{"formula": "Ta-Mn-Co-Ru compound TaMnCoRu", "sg": "No. 216", "xc": "DFT (r2SCAN)", "total magnetization per formula unit [μB]": 4.98}
{"formula": "zirconium manganese nitride (ZrMn3N)", "sg": "No. 123", "xc": "r2SCAN+rVV10", "total magnetization per formula unit [μB]": 3.12}
{"formula": "yttrium bismuth selenide (YBiSe3)", "sg": "No. 62", "xc": "r2SCAN+rVV10", "total magnetization per formula unit [μB]": 0.00}
{"formula": "scandium hafnium selenide (Sc2HfSe4)", "sg": "No. 13", "xc": "r2SCAN+rVV10", "total magnetization per formula unit [μB]": 0.00}